DFT results

r²SCAN run on Mg1 N6 Zr5 (C2/m, monoclinic) finished: CIE 1976 lightness = 88, color coordinate a* = -9, color parameter b* = 52, CIELAB chroma = 53
r²SCAN run on Cu3 Si1 Zn2 (P6₃/mmc, hexagonal) finished: volume per atom = 13 Å3/atom
DFT-LDA run on ordered GaTe₀.₅Se₀.₅ (P-6m2, hexagonal) finished: softest optical mode frequency at q = 0 (negative if unstable) = 23.39 cm^-1
r²SCAN run on As1 Dy1 O1 Ru1 (P4/nmm, tetragonal) finished: N(EF) = 0.23 per eV per atom
r²SCAN + SOC run on Mn1 Sc1 Zr2 (I4/mmm, tetragonal) finished: local orbital moment on Sc for spin quantisation along the c axis = -0.002 μB
HSE run on Ca4 O19 Ru6 (I23, cubic) finished: calculated band gap = 1.8 eV
r²SCAN+rVV10 with HSE06 band edges run on orthorhombic GeAsSe(001) on NaCl-type NaH(100) finished: barrier height for holes going from GeAsSe to NaH = -0.85 eV, barrier height for electrons going from NaH to GeAsSe = -3.47 eV
r²SCAN+rVV10 run on a-Al₀.₅₄Ba₀.₂₅Si₀.₁₆B₀.₀₅O₁.₄₅₅ (remark: a learned potential made the glass) finished: material density = 3.55 g cm⁻³
r²SCAN run on Rh3 Sc1 Si2 (Imma, orthorhombic) finished: PDOS(EF) of scandium 3d orbitals per eV per atom of Sc = 0.34, PDOS(EF) of rhodium 4d orbitals per eV per atom of Rh = 0.13, PDOS(EF) of silicon 3p orbitals per eV per atom of Si = 0.10
r²SCAN run on Cu1 Na1 S2 Se1 Ti1 (Cmcm, orthorhombic) finished: N(EF) = 0.14 per eV per atom
r²SCAN and r²SCAN+rVV10 run on cadmium diarsenide (CdAs₂) (I4₁22, tetragonal) (remark: signs depend on the cell's orientation) finished: electronic EO coefficient r41^el = 0.00 pm/V
r²SCAN run on FrK2F3 (P-3m1) finished: softest optical mode frequency at q = 0 (negative if unstable) = 52.84 cm^-1, average ε∞ = 2.178, directionally averaged long-wavelength refractive index = 1.476, birefringence (ne − no) = -0.031
r²SCAN+U run on Ca5 Cu1 O6 (C2/m, monoclinic) finished: magnetic moment per atom = 0.0 μB/atom
r²SCAN+rVV10 run on Na2 Np1 Te4 Y1 (P2/m, monoclinic) finished: E_hull = 2 meV/atom, cohesive energy of the solid = 4.15 eV per atom, D_calc = 5.73 g cm⁻³, formation energy E_f calculated with spin–orbit coupling (SOC) = -1.401 eV per atom
PET-OMAD-S (machine-learned potential) run on Cu3 V2 Zn1 (P4/mmm, tetragonal) finished: E_form = 0.0 eV per atom
r²SCAN run on Cr1 P2 W1 (Pmc2₁, orthorhombic) finished: largest spin magnetic moment in an atom-centered sphere = 1.83 μB, energy by which the best altermagnetic configuration is favored over the best non-altermagnetic one = -59 meV per magnetic atom